First-principles data

With r²SCAN, we obtain for Si2O(PO4)2 (space group No. 148) a conventional cell volume (hexagonal axes, 39 atoms) of 500.4 Å³.
Calculations on PtTe (space group No. 166) with r²SCAN yield a unit cell volume (hexagonal axes) of 295.3 Å³, a number of formula units Z of 6 and a volume per atom of 24.61 Å³.
Calculations on TiV2O7 (space group Amm2) with r²SCAN yield a cell volume (Z = 4) of 838.4 Å³.
Calculations on HfPdNiAl (space group No. 186) with r²SCAN yield a unit cell volume (8 atoms) of 124.4 Å³ and a volume per atom of 15.55 Å³.
Calculations on YSn (space group No. 63) with r²SCAN yield a volume of the conventional unit cell (8 atoms) of 220.3 Å³.
Calculations on Pb2SnSSe2 (space group No. 44) with TM yield a cell volume (12 atoms) of 325.4 Å³.
Calculations on NbMnRuGa (space group No. 216) with r²SCAN yield a volume of the conventional unit cell (16 atoms) of 237.0 Å³.
Calculations on KCu4S3 (space group No. 123) with r²SCAN yield a unit cell volume of 138.9 Å³ and a number of atoms in the cell of 8.
With r²SCAN, we obtain for Cd2SnGeN4 (space group No. 82) a unit cell volume of 228.6 Å³ and a number of formula units Z of 2.
With N12, we obtain for Hg2Ge2P3As (space group No. 5) a cell volume V of 363.9 Å³ and a number of atoms in the cell of 16.
With CAM-B3LYP, we obtain for Mg2Zn3SSe4 (space group Cm) a cell volume of 473.4 Å³, a number of formula units Z of 2 and a volume per atom of 23.67 Å³.
With r²SCAN+rVV10, we obtain for BaBiO2I (space group No. 63) a cell volume V of 496.2 Å³ and a number of formula units Z of 4.
With GGA-PBEsol, we obtain for Hf4Zn3 (space group No. 191) a conventional cell volume of 124.0 Å³ and a number of atoms in the cell of 7.
Calculations on chalcopyrite AgGaS2 (space group I-42d) with r²SCAN yield a unit-cell volume (16 atoms) of 344.3 Å³.
Calculations on GaAl2Sb3 (space group P3m1) with PBE+D3 yield a unit-cell volume (Z = 1) of 177.3 Å³.
With PET-OMat-S (machine-learned potential), we obtain for Pu2Au2In (space group No. 127) (remark: not the ground state) a cell volume V of 248.9 Å³ and a number of atoms in the cell of 10.